DFT results

1. CePuP$_2$ (space group R$\bar{3}$m): r²SCAN magnetic moment 5.85 μB per formula unit
2. rhombohedral Ca$_3$SiO$_5$ (space group R3m): r²SCAN magnetic moment 0.00 μB per formula unit